First-principles data

[r²SCAN+rVV10] triclinic C14H12CdN8S2 (space group P-1): mean electron effective mass = 7.10 electron masses
[r2SCAN] Sc6SnGe2Se3 (space group C2/m) (remark: metallic, and in good metals electrons carry most of the heat): bulk over shear modulus = 1.71, longitudinal sound speed = 5.23 km/s, transverse sound speed = 3.00 km/s, mean sound speed = 3.33 km/s, Debye temperature = 356 K, minimum lattice thermal conductivity = 0.81 W/(m K)
[r²SCAN+rVV10 shifted to the HSE06 gap] monoclinic K3CrPu2Te6 (space group C2/m): refractive index at long wavelengths = 2.72, electronic permittivity = 7.37, refractive index at 589 nm = 2.72, birefringence at long wavelengths = 0.467, birefringence at 589 nm = 0.362, onset of direct absorption at 1 per μm = 1.06 eV
[r²SCAN+rVV10] I41/amd YVO4(110) on C2/m MnPS3(001): work of separation = 0.25 J/m², shortest distance across = 3.13 Å, interface dipole = 0.05 eV
[TM] orthorhombic HfRhAs (space group Pnma): density of states within about 0.4 eV of the Fermi level = 0.259 states/eV per atom
[r2SCAN] tetragonal CaFe2C2 (space group I4/mmm), at 4 GPa: lattice constant a = 3.442 Å, lattice constant c = 9.640 Å, density = 5.111 g/cm³, mean distance to the nearest neighbour = 2.099 Å, shortest distance from Ca to its first shell of neighbours = 2.926 Å, longest distance from Ca to its first shell of neighbours = 3.442 Å
[r2SCAN] crystalline ZrN on amorphous HfSiO4 (remark: a learned potential made the glass): work function of the parted electrode = 2.165 eV, unrelaxed work of separation = 1.446 J/m²
[r2SCAN] monoclinic LaYFe2Ge4 (space group Pm): formation energy = -0.51 eV per atom
[r2SCAN] monoclinic Na3Nd2TbS6 (space group C2/m): distance to the next valence band = 0.00 eV
[r2SCAN] orthorhombic BaLa2Zn2 (space group Cmmm), on the lattice of BaCa2Zn2 (remark: without LO-TO splitting): highest zone-center phonon frequency = 157 cm⁻¹
[r2SCAN] Na23Nb8O32 (space group Cm): formation energy = -2.41 eV per atom
[HSE06] rhombohedral Ir4As4TeSe3 (space group R3): median energy of the optical transitions = 4.918 eV, energy of mixing from IrAsTe and IrAsSe in the P213 structure = 22.45 meV/atom
[r²SCAN+rVV10] C8H6CrO4 (space group P-1): elastic constant (C44) = 5.5 GPa, elastic constant (C55) = 7.3 GPa, elastic constant (C66) = 2.6 GPa, elastic constant (C14) = -0.3 GPa, elastic constant (C15) = 0.3 GPa, elastic constant (C16) = -1.5 GPa
[HSE06] monoclinic Tl2Mn2InSe6 (space group C2/m): computed band gap = 0.00 eV
[r²SCAN+U] lambda-manganese dioxide: shear modulus = 75 GPa, Young's modulus = 185 GPa
[PBEsol+DMFT] monoclinic Ca4FeNi2C5 (space group C2/m) (remark: not the ground state): computed band gap = 0.00 eV
[r²SCAN+rVV10] hexagonal Y6GaBi2 (space group P-62m): states at Fermi level with spin-orbit coupling = 0.71 per eV per atom
[PBEsol] tetragonal Pt2CoAl4 (space group P4/mmm): transverse speed of sound in a polycrystal = 2.599 km/s, elastic Debye temperature = 354.6 K
[r2SCAN] orthorhombic SrLaPd2 (space group Amm2): field gradient Vzz (Sr) = -0.20 ×10²¹ V/m², field gradient's asymmetry (Sr) = 0.38, quadrupole coupling size (Sr) = 1.49 MHz, highest NQR line (Sr) = 0.245 MHz, field gradient Vzz (La) = 3.20 ×10²¹ V/m², field gradient's asymmetry (La) = 0.08
[r2SCAN] trigonal Ti3Ni4Al2 (space group P-3m1), (0001) surface plane, no spin: work function = 2.77 eV
[r2SCAN] Mn3FeTe6 (space group P-31c): density = 6.25 g/cm³, energy above competing phases = 60 meV/atom, cohesive energy = 3.13 eV/atom, states at Fermi level = 0.45 per eV per atom
[r2SCAN] Zr3C2Sb (space group P63/mmc): width of hyperbolic range = 0.00 eV, mean interband ε2 from 800 to 2500 nm = 34
[r2SCAN] orthorhombic CaIrSn2 (space group Cmcm): interband ε2 (0.5 eV) = 43, interband ε2 (0.75 eV) = 26, interband ε2 (1 eV) = 15, interband ε2 (1.25 eV) = 18, interband ε2 (1.5 eV) = 19, interband ε2 (2 eV) = 15
[r²SCANh] orthorhombic strontium tetraborate (space group Pmn21): computed least direct gap = 9.38 eV
[r²SCAN+D4] B2 potassium hydride, +1.2% biaxial strain in the (001) plane (remark: without LO-TO splitting): highest zone-center phonon frequency = 429 cm⁻¹
[r2SCAN] Fe3NiPt6 (space group P21/m): site moments (Ni) = 0.96 μB
[r2SCAN] tetragonal MgCdGe2P4 (space group I-4): thermal expansion at 300 K (a) = 7.0 ppm/K, thermal expansion at 300 K (b) = 7.0 ppm/K, thermal expansion at 300 K (c) = 1.8 ppm/K
[PBEsol] CaScSe2 (space group R-3m), on the lattice of CaYSe2: density of states within about 0.2 eV of the Fermi level = 0.532 states/eV per atom, mean Fermi velocity = 4.276 10⁵ m/s, Drude plasma energy (mean over directions) = 3.781 eV, Drude plasma energy (in the basal plane) = 4.093 eV, Drude plasma energy (along c) = 3.062 eV, resistivity times mean free path, ρλ (mean over directions) = 17.77 10⁻¹⁶ Ω m²
[HSE06] Ti4MoWSe2Te10 (space group Cm), -1% uniaxial strain along [010]: density of states within about 0.4 eV of the Fermi level = 0.492 states/eV per atom
[r2SCAN] Hf2MnAg (space group P4/mmm): states at the Fermi level per eV per atom of its element (Hf 5d) = 0.69, states at the Fermi level per eV per atom of its element (Mn 3d) = 0.52, states at the Fermi level per eV per atom of its element (Ag 4d) = 0.075
[r2SCAN] Rh4ZnAl3 (space group I4/mmm): volume = 13.2 Å³ per atom
[r²SCAN+rVV10] RbVP2S7 (space group C2), at 600 K: median speed (heat carriers along the best direction) = 1.3 km/s, median lifetime (heat carriers along the best direction) = 0.65 ps